Computed values

1. C49-TiSi2(010)/Si(001):In_Si, interface site, at a coverage of 1.69 × 10¹⁴ atoms cm⁻²: HSE (remark: a nearly equal site gives another shift; an idealized interface; the same calculation in r2SCAN failed its lab check) electron Schottky barrier height shift, doped minus undoped 0.22 eV
2. O interstitial at the NiGe(001)/Ge(001) interface, at a coverage of 1.03 × 10¹⁴ atoms cm⁻²: HSE (remark: another sort of site lies lower; the Fermi level reaches a band edge; a coarse k-mesh; an idealized interface; the same calculation in r2SCAN failed its lab check) electron Schottky barrier height shift, doped minus undoped -0.05 eV
3. Cl as an interstitial at the interface of C54-TiSi2(311) on Si(111), 0.43×10¹⁴ per cm²: r²SCAN (remark: another sort of site lies lower; an idealized interface; this method failed its lab check) electron Schottky barrier height shift, doped minus undoped 0.02 eV